Calculated properties

formula; space group; method; result
CaBe2Ge2-type SrPt2As2; -; SevenNet-l3i5 (machine-learned potential); "cell volume 205.4 Å³; number of atoms in the cell 10; volume per atom 20.54 Å³"
delta-HAlO2; Pmn21; DFT-PBEsol; "cell volume 56.17 Å³; number of formula units Z 2"
GaSiIO6; P312; DFT-PBEsol; cell volume (Z = 1) 90.37 Å³
ThSbSe; P4/nmm; DFT-r2SCAN; cell volume (6 atoms) 161.7 Å³
CuIrO3; P2/m; DFT-r2SCAN; "cell volume 434.8 Å³; number of formula units Z 8; volume per atom 10.87 Å³"
Hf2ZrB4C; R-3m; DFT-r2SCAN; cell volume (hexagonal axes, Z = 3) 256.8 Å³
Mn2Sb2Te5; P63/mmc; DFT-r2SCAN; cell volume (Z = 2) 540.5 Å³
CaAs2; C2/m; SevenNet-0 (machine-learned potential); "cell volume 292.9 Å³; number of atoms in the cell 12"
CoPd; Pm-3m; SevenNet-0 (machine-learned potential); "cell volume 26.97 Å³; number of atoms in the cell 2"
CsZnScTe3; Cmcm; DFT-r2SCAN; "cell volume 830.9 Å³; number of formula units Z 4"
RaGa2H6; R3m; r2SCAN+D3(BJ); cell volume (hexagonal axes, Z = 3) 454.8 Å³
Zn3SiO2F6; P-3m1; rev-vdW-DF2; cell volume (Z = 1) 150.9 Å³
Cd2BaP2; I4/mmm; PET-OMAD-S (machine-learned potential); cell volume (Z = 2) 237.4 Å³
Rb2ZnSnS4; I-4; DFT-r2SCAN; cell volume (Z = 2) 455.7 Å³
Y6C3Se2S; C2/m; vdW-DF3-opt1; cell volume (24 atoms) 462.2 Å³
NiGeTeO6; P42nm; DFT-r2SCAN; "cell volume 184.1 Å³; number of formula units Z 2"
Sc3UCo6Ge2; P3m1; DFT-PBEsol; cell volume (12 atoms) 164.0 Å³
HfPtSi; Pnma; DFT-PBEsol; cell volume (12 atoms) 189.0 Å³
dilithium oxide (Li2O); Pnma; DFT-r2SCAN; "cell volume 90.78 Å³; number of formula units Z 4"
Y2SnTe7; Cmmm; optB86b-vdW; "cell volume 617.0 Å³; number of formula units Z 2; volume per atom 30.85 Å³"
ZnCdO2; P4/mmm; MACE-MPA-0 (machine-learned potential); "cell volume 48.23 Å³; number of formula units Z 1; volume per atom 12.06 Å³"
CaPt6B2; P6/mmm; PET-OMAD-S (machine-learned potential); "cell volume (Z = 1) 144.8 Å³; volume per atom 16.09 Å³"
Y3Sc3AsTe5; Cm; DFT-r2SCAN; "cell volume 645.8 Å³; number of formula units Z 2"
SrAl4; I4/mmm; RPBE; cell volume (Z = 2) 227.1 Å³